Compound; Space group; Case; Theory; Remark; Result
Zn3BeTe4; P-43m; electrons; r2SCAN + SOC; -; "Seebeck coefficient at 600 K (doping 1e+18 per cm³) -595 μV/K; Seebeck coefficient at 600 K (doping 1e+19 per cm³) -398 μV/K; Seebeck coefficient at 600 K (doping 1e+20 per cm³) -217 μV/K; Seebeck coefficient at 600 K (doping 1e+21 per cm³) -94 μV/K"
cubic RhPS; No. 198; -; r2SCAN; signs depend on the cell's orientation; electrons' part of the Pockels coefficient (r41) 0.08 pm/V
orthorhombic Ag3AsS4; No. 31; F in an interstitial position (F_i); the study of a defect (r2SCAN, against HSE06's band edges, with one trapped carrier's self-interaction removed); -; "defect's formation energy in mid-gap, under the growth that favours it 1.16 eV; interstitial's formation energy in mid-gap, from its element -1.70 eV"
monoclinic Sr6As3N; No. 14; -; r2SCAN+rVV10; -; electron effective mass 0.21 m_e
diamond-cubic Ge; -; substitutional Mo (MoGe), in the growth environment that most promotes this defect; r2SCAN with HSE06 band edges; further charges may be stable; "formation energy with Fermi level at valence band top (charge 0) 3.00 eV; formation energy with Fermi level at valence band top (charge -1) 3.66 eV; formation energy with Fermi level at valence band top (charge -2) 4.52 eV; formation energy with Fermi level at valence band top (charge -3) 5.97 eV"
monoclinic InBiS; No. 12; two-dimensional crystal, 2 monolayers; r2SCAN+D3(BJ); -; cleavage energy 0.36 J/m2
orthorhombic CsTlGeCl5Br; No. 44; -; PBEsol; -; "mean electronic relative permittivity 3.673; long-wavelength refractive index (mean over directions) 1.916"
hexagonal Fe2Ga; No. 189; -; r2SCAN; -; "interband ε2 (3 eV) 13; interband ε2 (5 eV) 6.9"
CaLaCrTiO6; Pc; -; r2SCAN+U; -; "shear modulus 103 GPa; Young's modulus 262 GPa"
ZrCr3; R-3m; -; r2SCAN; -; "electrons per atom (filled shells, Zr 4d) 3.0; band centre from the Fermi level (filled shells, Zr 4d) -1.63 eV; electrons per atom (filled shells, Cr 3d) 5.1; band centre from the Fermi level (filled shells, Cr 3d) -2.04 eV"
monoclinic ScAg2BiS4; No. 10; -; PBE0; -; "calculated smallest direct gap 2.928 eV; median energy of the optical transitions 5.304 eV"
cubic CaMgCo4; No. 216; +1.5% [001] uniaxial strain, lateral dimensions fixed; r2SCAN+rVV10; -; "density of states within about 0.2 eV of the Fermi level 0.772 states/eV per atom; spin polarisation near the Fermi level -71.61 %; largest spin moment on one atom 1.729 μB"
orthorhombic ScZr2Rh; No. 71; -; r2SCAN; -; "mean Bader charge (Sc) 1.42 e; mean Bader charge (Zr) 0.45 e; mean Bader charge (Rh) -2.31 e"
SiW2AlC2; P63/mmc; -; LAK; -; density of states within about 0.4 eV of the Fermi level 0.390 states/eV per atom
monoclinic SnTe2Se6; No. 12; -; r2SCAN and r2SCAN+rVV10; -; highest polar longitudinal frequency 242 cm-1
monoclinic CoPtSe4; No. 12; -; r2SCAN+rVV10; -; "elastic constant (C44) 39.7 GPa; elastic constant (C55) 37.0 GPa; elastic constant (C66) 41.1 GPa; elastic constant (C15) -13.1 GPa; elastic constant (C25) -20.0 GPa; elastic constant (C35) -35.5 GPa"